Calculated properties

According to r2SCAN+rVV10 shifted to the HSE06 gap, C8H12CdN6O4S2 (space group P21/c) has an absorption threshold for vertical transitions at α = 1 μm⁻¹ of 4.19 eV, a computed excess of the optical onset over the energy gap of 0.17 eV, an absorption threshold for vertical transitions at α = 10 μm⁻¹ of 4.30 eV, an optical absorption coefficient for vertical transitions at a wavelength of 589 nm of 0.00 per μm and a limiting efficiency of a 0.5-micrometre-thick solar cell based on the direct absorption spectrum of 0.0 %. At the r2SCAN+rVV10 level, C20H18N2O2S2 (space group P-1) shows an effective electron mass at 10° to the a direction of 4.0 m0, a m$_e$* at 12° from the ab-plane normal of 8.3 m0 and an electron effective mass at 9° from the normal to the ac plane of 24 m0. According to r2SCAN+rVV10, Ba$_2$S$_3$ (barium sulfide) (space group I4$_1$md, no. 109) has a direction-averaged coefficient of linear thermal expansion (CLTE) at 300 K of 20.0 ppm/K, a thermodynamic Gruneisen parameter (300 K) of 1.68, a rate of pressure rise with temperature at constant volume at 300 K of 2.3 MPa/K, a volumetric expansion from zero-point vibrations relative to the static lattice of 0.56 % of volume, a volume V at T = 300 K of 29.04 Å³ per atom and a crystal density (300 K) of 4.24 g/cm3. Experimentally, it has a density of 4.13 g/cm³ (single crystal, X-ray density, X-ray diffraction). At the r2SCAN+U level, CrW$_2$O$_6$ (chromium tungsten oxide) (space group P3, no. 143) shows a hole effective mass in the ab plane of 3.0 m0 and a hole effective mass along the c axis of 4.0 m0. According to DFT (r2SCAN), Ba$_2$O$_5$I (space group C2, no. 5) has a minimum optical phonon frequency ω$_{min}$ at the Γ point (imaginary modes negative) of 75.28 cm⁻¹. At the DFT (PBEsol) level, GaAlBi$_2$ intermetallic (space group R3m, no. 160) shows an enthalpy of formation of 0.08 eV atom⁻¹. At the PBEsol+SOC level, Ti$_2$FeAuCo$_2$Al$_2$ (space group P$\bar{4}$m2, no. 115) (remark: not the ground state) shows a magnetic moment of 0.14 Bohr magnetons per atom. According to PET-OMat-S (machine-learned potential), Mo$_2$IrPt$_5$ intermetallic (space group Amm2, no. 38) (-1% biaxial strain in the (001) plane) has a strain energy E$_s$ of 4.373 meV/atom and an average of the two in-plane principal stresses (tension taken as positive) of -4.591 GPa. At the r2SCAN+rVV10 level, GaSiAs (space group Imm2, no. 44) shows an enthalpy of formation of -0.24 eV atom⁻¹. According to DFT (r2SCAN), La2NiGeN (space group P21/m) has a Ni-site V$_{zz}$ of -3.90 ×10²¹ V/m², a quadrupole asymmetry parameter for nickel of 0.62, a magnitude of C$_Q$(Ni) of 15.3 MHz, a position of the highest-frequency peak in the nickel NQR spectrum of 8.10 MHz, a Ge-site V$_{zz}$ of -6.17 ×10²¹ V/m² and a quadrupole asymmetry parameter for germanium of 0.38. According to rev-vdW-DF2, a (10$\bar{1}$0)-oriented surface of CaPtGe (calcium platinum germanide) (space group P$\bar{6}$2m, no. 189) (18.2 Å film) has a density of states N(E) averaged over approximately E$_F$ ± 0.2 eV of 0.436 states/eV per atom. At the DFT (r2SCAN) level, Pt2Cu5Au2 (space group C2/m) shows a per-atom electron population of the occupied Pt(5d) states of 9.2, a normalized first moment of the occupied Pt 5d projected density of states about E$_F$ of -3.08 eV, a per-atom electron population of the occupied Cu(3d) states of 9.8, a normalized first moment of the occupied Cu 3d projected density of states about E$_F$ of -2.49 eV, a per-atom electron population of the occupied Au(5d) states of 9.7 and a normalized first moment of the occupied Au 5d projected density of states about E$_F$ of -4.63 eV. According to DFT (r2SCAN), TaAl12 (space group Im-3) has a Ta-site V$_{zz}$ of 0.00 ×10²¹ V/m², an Al-site V$_{zz}$ of -2.20 ×10²¹ V/m², a quadrupole asymmetry parameter for aluminum of 0.42, a magnitude of C$_Q$(Al) of 7.81 MHz and a position of the highest-frequency peak in the aluminum NQR spectrum of 2.27 MHz. At the DFT (r2SCAN) level, ScRh$_3$ intermetallic (space group P6$_3$/mmc, no. 194) shows a small-sphere absorption in water over the 400–700 nm range of 12 μm²/μm³ and a small-sphere absorption in water over the 700–1350 nm range of 3.7 μm²/μm³. According to DFT (r2SCAN), Mn$_2$SiSe$_4$ olivine (at 600 K) has a cubic force at classical thermal amplitudes (% of harmonic) of 27, a percent of heat-carrying phonon scattering due to four-phonon processes of 13 and a percentage contribution of tunneling to thermal conductivity of 31. At the DFT (PBEsol) level, FrCrSe$_2$ (francium chromium selenide) (space group R3m, no. 160) shows an incompressibility of 48 GPa. According to r2SCAN+rVV10, TlBiTe$_2$ (thallium bismuth telluride) (space group R$\bar{3}$m, no. 166) has a Bi–Te nearest-neighbor distance of 3.15 Å and a Tl–Te nearest-neighbor distance of 3.38 Å. According to r2SCAN+rVV10, Rb2Tl2Te2Se (space group C2/m) has a normalized first moment of the occupied Te 5s projected density of states about E$_F$ of -10.68 eV, a per-atom electron population of the occupied Te(5p) states of 4.6, a normalized first moment of the occupied Te 5p projected density of states about E$_F$ of -1.91 eV, a per-atom electron population of the occupied Se(4p) states of 4.8 and a normalized first moment of the occupied Se 4p projected density of states about E$_F$ of -1.94 eV. According to DFT (r2SCAN), MnGaGe (manganese gallium germanide) (space group I4/mmm, no. 139) has a magnitude of C$_Q$(Ga) of 25.6 MHz, a position of the highest-frequency peak in the gallium NQR spectrum of 12.8 MHz, a Ge-site V$_{zz}$ of -6.62 ×10²¹ V/m², a quadrupole asymmetry parameter for germanium of 0.00, a magnitude of C$_Q$(Ge) of 31.4 MHz and a position of the highest-frequency peak in the germanium NQR spectrum of 5.23 MHz. According to DFT (r2SCAN), frohbergite (FeTe$_2$) (at 600 K) has a frequency at which the normalised accumulated lattice thermal conductivity reaches 50% of 73 cm⁻¹ and a frequency at which the normalised accumulated lattice thermal conductivity reaches 90% of 142 cm⁻¹. At the DFT (r2SCAN) level, YMgIr intermetallic (space group Pnma, no. 62) (remark: metallic, and in good metals electrons carry most of the heat) shows a bulk-to-shear modulus ratio of 2.47, a longitudinal elastic wave velocity (v$_l$) of 4.31 km/s, a transverse acoustic velocity of 2.21 km/s, an average acoustic velocity of 2.47 km/s, a θ$_{Debye}$ of 269 K and an amorphous limit of the lattice thermal conductivity of 0.65 W/(m K). According to hybrid DFT (HSE06), Ca3Ga2Si3O12 (space group Ia-3d) has a computed electronic band gap of 6.44 eV. According to DFT (r2SCAN), a copper–aluminum defect pair (Cu$_{\mathrm{Zn}}$–Al$_{\mathrm{Zn}}$) in ZnO (zinc oxide) has a lowest energy found at a separation of 4.56 Å relative to the nearest-neighbor pair (charge state 0) of 0.19 eV. According to SevenNet-0+D3(BJ) (machine-learned potential), CsZnSb (space group P63/mmc) has a minimum optical phonon frequency ω$_{min}$ at the Γ point (imaginary modes negative) of 21.21 cm⁻¹.